DFT results

When a 2D slab of VSe₂ (space group P6₃/mmc) (2-layer slab) is calculated with r2SCAN+D3(BJ), the energy of cleavage is 0.5 J/m2.
When AuCN (space group R3m) is calculated with r2SCAN+D3(BJ) (remark: doubtful: two programs disagree under rev-vdW-DF2), the unit cell dimension a is 6.085 Å.
When Hf(0001) on SrO(001) (rock salt structure) is calculated with r2SCAN+rVV10 (remark: this method failed its lab check), the work of interfacial separation per unit area is 1.20 J/m2, the work of adhesion (capped at twice the metal surface energy) is 1.20 J/m2 and the θc is 117 degrees.
We ran hybrid DFT (HSE06) on Cd_Mg in Mg₂CdS₃ (space group Fdd2) (on the 8a site, fractional coordinates 0, 0, 0.5) and found that its (0/2+) defect level above the top of the valence band is 0.04 eV and its (0/2+) defect level below the bottom of the conduction band is 3.54 eV.
When TbB₃O₆ (space group Pbcn) is calculated with DFT (r2SCAN), the dNN(B–O) is 1.33 Å and the dNN(Tb–O) is 2.35 Å.
We ran r2SCAN+rVV10 with HSE06 band edges on tetragonal ditantalum silicide (101)/hexagonal aluminum nitride (101̄0) (remark: this method failed a lab check: a barrier's change between two metals on one substrate) and found that its electron barrier height is 2.59 eV and its hole barrier height is 3.05 eV.
When MgSc₂MoO₆ (space group P1) is calculated with r2SCAN+U shifted to the HSE06 gap, the refractive index at 589 nm for light polarized at 58° to b is 2.14, the 589 nm refractive index for polarization 34° off the c-axis is 2.28 and the refractive index at 589 nm for light polarized at 33° to b is 2.35.
We ran DFT (r2SCAN) on Ca2Zn4In3Al (space group P-4m2) and found that its DOS at EF is 0.36 per eV per atom.
We ran DFT (r2SCAN) on Sc₄AuSnO (space group Cmcm) and found that its Sc-3d N(EF) per eV per Sc atom is 0.82, its Au-5d N(EF) per eV per Au atom is 0.058, its Sn-5s N(EF) per eV per Sn atom is 0.003, its Sn-5p N(EF) per eV per Sn atom is 0.093 and its O-2p N(EF) per eV per O atom is 0.016.
When Sn_Sb in SbAsO₄ (space group P2₁/m) is calculated with r2SCAN+rVV10 with HSE06 band edges, the (0/+) defect level above the top of the valence band is 1.39 eV, the (0/+) defect level below the bottom of the conduction band is 3.32 eV, the (−/0) defect level above the top of the valence band is 1.89 eV and the (−/0) defect level below the bottom of the conduction band is 2.82 eV.
We ran r2SCAN+rVV10 on BiSb₂ (space group C2/m) and found that its Bi-6s N(EF) per eV per Bi atom is 0.001, its Bi-6p N(EF) per eV per Bi atom is 0.011, its Sb-5s N(EF) per eV per Sb atom is 0.003 and its Sb-5p N(EF) per eV per Sb atom is 0.014.
When C15 YNi₂ (111) on top of cubic strontium oxide (100), coincidence cell 2 is calculated with r2SCAN+rVV10, the minimum distance across the interface d_min is 2.04 Å and the interface dipole Δ is 2.79 eV.